DFT results

ZnTbPO (P4/nmm, no. 129)
functional: a model fitted to full electron-phonon transport (PBEsol, on bands fitted to HSE06's)
peak thermoelectric power factor for electron doping: 4.5 μW/(cm K²)